First-principles data

* barium nickel tantalate (space group P$\bar{3}$m1, #164), evaluated at temperature T = 300 K: r²SCAN+U median mean free path of heat carriers 26 nm, median speed of heat-carrying phonons 2.7 km s⁻¹, median phonon lifetime (heat-carrying modes) 10 ps